DFT results

NiCo2Pd in P4mm by PET-OMat-S (machine-learned potential) => volume 12 Å³/atom
CsAg(NO3)2 in C2/m by r2SCAN => elastic constant (C46) -0.9 GPa